* CaLa4Ag5 (P4/mmm): r2SCAN shear modulus 18.8 GPa, Young's modulus 50.2 GPa, Poisson ratio 0.33, density 6.90 g/cm³, hydrostatic bulk modulus 49.7 GPa, universal anisotropy index 0.26
* Cd2BiLuO6 (R-3, no. 148): r2SCAN shifted to the HSE06 gap refractive index at long wavelengths 2.15, electronic permittivity 4.62, refractive index at 589 nm 2.26, birefringence at long wavelengths 0.022, birefringence at 589 nm 0.017, onset of direct absorption at 1 per μm 2.75 eV
* InAs/Al0.9375Ga0.0625Sb heterojunction on a (001) InAs substrate: HSE06 + SOC electron barrier from the first layer into the second 1.349 eV, hole barrier from the first layer into the second -0.262 eV, theoretical first layer's gap 0.300 eV, theoretical second layer's gap 1.387 eV
* ordered BeZnTe0.5Se1.5 (Pm, no. 6), +2% equibiaxial strain in (100), other strain components zero: r2SCAN (remark: without LO-TO splitting) highest zone-center phonon frequency 473 cm-1
* Cs3CaAs2O8 (C2/m, no. 12): r2SCAN energy above hull 56 meV/atom, cohesive energy 4.25 eV/atom, density 4.50 g/cm³
* TlICl6 (R-3m, no. 166): mBEEF hole mass (harmonic mean over directions) 2.458 m_e
* Ag2CdPt (P4mm, no. 99): MACE-MPA-0 (machine-learned potential) bulk modulus 97 GPa
* C12H13BrO2 (C2, no. 5): r2SCAN+rVV10 field gradient Vzz (Br) 72.8 ×10²¹ V/m², field gradient's asymmetry (Br) 0.13, quadrupole coupling size (Br) 543 MHz, highest NQR line (Br) 272 MHz